Computed values

[r²SCAN] Hf₂CAs in P6₃/mmc: E_above_hull = 20 meV/atom, cohesive energy = 6.90 eV/atom, density of states at the Fermi level = 0.46 per eV per atom, bare Sommerfeld coefficient = 4.32 mJ/(mol K²), density = 11.64 g/cm³, ΔE_f with SOC = -1.102 eV/atom
[r²SCAN] TaMnSi in Pnma: E_above_hull = 0.0 meV/atom, cohesive energy = 5.86 eV/atom, density of states at the Fermi level = 0.25 per eV per atom, bare Sommerfeld coefficient = 1.77 mJ/(mol K²), density = 10.53 g/cm³, ΔE_f with SOC = -0.581 eV/atom
[r²SCAN] Cu₃Hf₃S₈ in R3̄m: E_above_hull = 23 meV/atom, cohesive energy = 5.12 eV/atom, density of states at the Fermi level = 0.26 per eV per atom, bare Sommerfeld coefficient = 8.5 mJ/(mol K²), density = 6.00 g/cm³, ΔE_f with SOC = -1.234 eV/atom
[r²SCAN] Ho₃Rh₃Ga₈ in Immm: E_above_hull = 38 meV/atom, density of states at the Fermi level = 0.51 per eV per atom, bare Sommerfeld coefficient = 16.8 mJ/(mol K²), density = 9.17 g/cm³
[r²SCAN] RuRhAlSi in F4̄3m: E_above_hull = 70 meV/atom, cohesive energy = 5.84 eV/atom, density of states at the Fermi level = 0.30 per eV per atom, bare Sommerfeld coefficient = 2.80 mJ/(mol K²), density = 8.46 g/cm³
[r²SCAN] Sc₂AgS in Cmcm: E_above_hull = 45 meV/atom, cohesive energy = 4.62 eV/atom, density of states at the Fermi level = 0.51 per eV per atom, bare Sommerfeld coefficient = 4.80 mJ/(mol K²), density = 4.94 g/cm³
[r²SCAN] CoNiPd₆ in P4/mmm: E_above_hull = 41 meV/atom, cohesive energy = 4.23 eV/atom, density of states at the Fermi level = 1.14 per eV per atom, bare Sommerfeld coefficient = 21.60 mJ/(mol K²), density = 11.11 g/cm³
[r²SCAN] Mn₄B₃ in Pnma: E_above_hull = 78 meV/atom, cohesive energy = 4.82 eV/atom, density of states at the Fermi level = 0.42 per eV per atom, bare Sommerfeld coefficient = 7.00 mJ/(mol K²), density = 6.70 g/cm³
[r²SCAN] Cs₂BaPb₄ in Cmcm: E_above_hull = 52 meV/atom, cohesive energy = 2.55 eV/atom, density of states at the Fermi level = 0.26 per eV per atom, bare Sommerfeld coefficient = 4.27 mJ/(mol K²), density = 6.26 g/cm³, ΔE_f with SOC = -0.489 eV/atom
[r²SCAN] La₄PdGe₂ in I4̄2d: E_above_hull = 56 meV/atom, cohesive energy = 4.78 eV/atom, density of states at the Fermi level = 0.84 per eV per atom, bare Sommerfeld coefficient = 13.86 mJ/(mol K²), density = 6.61 g/cm³
[r²SCAN] MnAs₃ in Pnma: E_above_hull = 66 meV/atom, cohesive energy = 3.12 eV/atom, density of states at the Fermi level = 0.39 per eV per atom, bare Sommerfeld coefficient = 3.72 mJ/(mol K²), density = 5.64 g/cm³
[r²SCAN] AgPt2Te3 in P-3m1: E_above_hull = 23 meV/atom, cohesive energy = 3.83 eV/atom, density of states at the Fermi level = 0.15 per eV per atom, bare Sommerfeld coefficient = 2.10 mJ/(mol K²), density = 9.92 g/cm³, ΔE_f with SOC = -0.298 eV/atom
[r²SCAN] CaZn₄Ge₂ in P2/m: E_above_hull = 58 meV/atom, cohesive energy = 2.49 eV/atom, density of states at the Fermi level = 0.20 per eV per atom, bare Sommerfeld coefficient = 3.29 mJ/(mol K²), density = 5.99 g/cm³
[r²SCAN] Sc₄Ir₃Ga in P4/mmm: E_above_hull = 27 meV/atom, cohesive energy = 6.03 eV/atom, density of states at the Fermi level = 0.38 per eV per atom, bare Sommerfeld coefficient = 7.28 mJ/(mol K²), density = 10.06 g/cm³, ΔE_f with SOC = -0.973 eV/atom
[r²SCAN] ZrRhCu₄ in F4̄3m: E_above_hull = 0.0 meV/atom, cohesive energy = 4.76 eV/atom, density of states at the Fermi level = 0.73 per eV per atom, bare Sommerfeld coefficient = 10.26 mJ/(mol K²), density = 9.37 g/cm³
[r²SCAN] TiNi₅Zn₂ in I4/mmm: E_above_hull = 32 meV/atom, cohesive energy = 4.19 eV/atom, density of states at the Fermi level = 0.65 per eV per atom, bare Sommerfeld coefficient = 12.24 mJ/(mol K²), density = 8.52 g/cm³
[r²SCAN] Nb₂PdGa₃ in P6₃/mmc: E_above_hull = 0.0 meV/atom, cohesive energy = 4.75 eV/atom, density of states at the Fermi level = 0.27 per eV per atom, bare Sommerfeld coefficient = 3.84 mJ/(mol K²), density = 9.00 g/cm³
[r²SCAN] Ga3Ge in I4/mmm: E_above_hull = 237 meV/atom, cohesive energy = 2.86 eV/atom, density of states at the Fermi level = 0.37 per eV per atom, bare Sommerfeld coefficient = 3.48 mJ/(mol K²), density = 6.40 g/cm³
[r²SCAN] Ti₃CuGa₃ in C2/m: E_above_hull = 66 meV/atom, cohesive energy = 4.18 eV/atom, density of states at the Fermi level = 0.52 per eV per atom, bare Sommerfeld coefficient = 8.54 mJ/(mol K²), density = 6.43 g/cm³
[r²SCAN] MgIr3B2 in P6/mmm: E_above_hull = 10 meV/atom, cohesive energy = 6.33 eV/atom, density of states at the Fermi level = 0.17 per eV per atom, bare Sommerfeld coefficient = 2.34 mJ/(mol K²), density = 13.44 g/cm³, ΔE_f with SOC = -0.405 eV/atom
[r²SCAN] CoRuIr in Imm2: E_above_hull = 114 meV/atom, cohesive energy = 5.97 eV/atom, density of states at the Fermi level = 1.02 per eV per atom, bare Sommerfeld coefficient = 7.20 mJ/(mol K²), density = 15.15 g/cm³, ΔE_f with SOC = 0.072 eV/atom
[r2SCAN+rVV10] AuTa₂S₆ in C2/m: E_above_hull = 20 meV/atom, cohesive energy = 5.17 eV/atom, density of states at the Fermi level = 0.24 per eV per atom, bare Sommerfeld coefficient = 5.04 mJ/(mol K²), density = 6.97 g/cm³, ΔE_f with SOC = -0.838 eV/atom
[r²SCAN] Sr5Ga3 in I4/mcm: E_above_hull = 12 meV/atom, cohesive energy = 2.56 eV/atom, density of states at the Fermi level = 0.57 per eV per atom, bare Sommerfeld coefficient = 10.80 mJ/(mol K²), density = 3.79 g/cm³
[r²SCAN] Mg₃Ga₄Al₂ in C2/m: E_above_hull = 56 meV/atom, cohesive energy = 2.70 eV/atom, density of states at the Fermi level = 0.27 per eV per atom, bare Sommerfeld coefficient = 5.76 mJ/(mol K²), density = 3.87 g/cm³
[r²SCAN] Zr₆Rh₅Pd in Immm: E_above_hull = 79 meV/atom, cohesive energy = 6.21 eV/atom, density of states at the Fermi level = 0.80 per eV per atom, bare Sommerfeld coefficient = 22.6 mJ/(mol K²), density = 9.06 g/cm³
[r²SCAN] La₆CoPd₃ in P2₁/c: E_above_hull = 68 meV/atom, cohesive energy = 4.53 eV/atom, density of states at the Fermi level = 0.91 per eV per atom, bare Sommerfeld coefficient = 21.4 mJ/(mol K²), density = 6.85 g/cm³
[r²SCAN] CaSc₂Au₄Al in R3̄m: E_above_hull = 89 meV/atom, cohesive energy = 4.19 eV/atom, density of states at the Fermi level = 0.37 per eV per atom, bare Sommerfeld coefficient = 6.96 mJ/(mol K²), density = 9.95 g/cm³, ΔE_f with SOC = -0.786 eV/atom
[r²SCAN] FeGeO in Amm2: E_above_hull = 300 meV/atom, cohesive energy = 4.46 eV/atom, density of states at the Fermi level = 0.27 per eV per atom, bare Sommerfeld coefficient = 1.95 mJ/(mol K²), density = 6.09 g/cm³
[r²SCAN] YScIn2 in P4/mmm: E_above_hull = 20 meV/atom, cohesive energy = 3.80 eV/atom, density of states at the Fermi level = 0.60 per eV per atom, bare Sommerfeld coefficient = 5.68 mJ/(mol K²), density = 6.19 g/cm³
[r²SCAN] Cr₂Pd₉Cu in P4/mmm: E_above_hull = 6 meV/atom, cohesive energy = 4.10 eV/atom, density of states at the Fermi level = 1.36 per eV per atom, bare Sommerfeld coefficient = 38.6 mJ/(mol K²), density = 10.7 g/cm³
[r²SCAN] LaPd2Al2 in I4/mmm: E_above_hull = 21 meV/atom, cohesive energy = 4.73 eV/atom, density of states at the Fermi level = 0.70 per eV per atom, bare Sommerfeld coefficient = 8.30 mJ/(mol K²), density = 6.79 g/cm³
[r²SCAN] TiTaAu in P4/nmm: E_above_hull = 17 meV/atom, cohesive energy = 5.66 eV/atom, density of states at the Fermi level = 0.85 per eV per atom, bare Sommerfeld coefficient = 6.00 mJ/(mol K²), density = 13.68 g/cm³, ΔE_f with SOC = -0.324 eV/atom